DFT results

[MACE-MPA-0 (machine-learned potential)] cubic BiO2: unit cell volume = 171.0 Å³, number of atoms in the cell = 12
[PET-OMAD-S (machine-learned potential)] InScGaAl2N5 (Cm): unit cell volume (20 atoms) = 245.3 Å³
[r²SCAN] Sc5Zr2WN8 (C2/m): unit cell volume = 360.0 Å³, number of atoms in the cell = 32, volume per atom = 11.25 Å³
[PBEsol] LaPt3Be2 (P6/mmm): unit cell volume (Z = 1) = 91.86 Å³, volume per atom = 15.31 Å³
[LDA] CaScS2 (R-3m): unit cell volume (hexagonal axes) = 224.3 Å³, number of formula units Z = 3
[r²SCAN] FeCoIr2 (Fm-3m): unit cell volume = 213.9 Å³, number of formula units Z = 4
[optB86b-vdW] Tl6NbAsSe8 (P-43m): unit cell volume = 480.8 Å³, number of formula units Z = 1
[LDA] In2Ga3NAs4 (R3m): unit cell volume (hexagonal axes, 30 atoms) = 651.4 Å³